Computed values

Calculations on monoclinic Ge<sub>2</sub>SiC<sub>3</sub> (Cm, monoclinic) with PBE yield a cell volume V of 143.2 Å³ and a number of formula units Z of 2.
Calculations on BiInGe3Te5 (R3m) with r2SCAN+rVV10 yield a unit-cell volume (hexagonal axes) of 873.0 Å³, a number of atoms in the cell of 30 and a volume per atom of 29.10 Å³.
Calculations on SrGa4O7 (C2/c) with r2SCAN+rVV10 yield a unit-cell volume of 675.8 Å³ and a number of atoms in the cell of 48.
Calculations on orthorhombic AlSc<sub>2</sub>Si<sub>2</sub> (Immm, orthorhombic) with r2SCAN+SOC yield a cell volume of 174.9 Å³ and a number of formula units Z of 2.
With PET-OMat-S (machine-learned potential), we obtain for KI (Fm-3m) a unit cell volume of 371.4 Å³, a number of formula units Z of 4 and a volume per atom of 46.42 Å³.
With MACE-MPA-0 (machine-learned potential), we obtain for hexagonal close-packed zinc a unit-cell volume (2 atoms) of 30.37 Å³.
With r2SCAN+rVV10, we obtain for monoclinic In<sub>2</sub>HgNa<sub>2</sub>Cl<sub>6</sub> (C2/m, monoclinic) a unit-cell volume of 640.4 Å³, a number of atoms in the cell of 22 and a volume per atom of 29.11 Å³.
Calculations on CaZn8Fe3(PO4)8 (P-1) with r2SCAN+U yield a unit cell volume of 643.2 Å³ and a number of formula units Z of 1.
With PBE, we obtain for cubic Bi<sub>3</sub>Sr<sub>4</sub> (I-43d, cubic) a cell volume V of 1066 Å³ and a number of formula units Z of 4.
With r²SCAN, we obtain for ZrAuCd2 (P4/mmm) a volume of the unit cell (4 atoms) of 80.82 Å³.
Calculations on LiF (Fm-3m) with LDA yield a unit cell volume (Z = 4) of 59.43 Å³.
With AFQMC, we obtain for MgS (F-43m) a unit cell volume of 180.4 Å³ and a number of atoms in the cell of 8.